Calculated properties

Within rev-vdW-DF2, the indium hafnium sulfide InHfS2 in P63/mmc is found to have a volume of the unit cell (8 atoms) of 174.2 Å³.

the copper magnesium selenide CuMgSe2 in P3m1 was studied in r2SCAN, where its unit cell volume equals 93.04 Å³ and its number of atoms in the cell equals 4.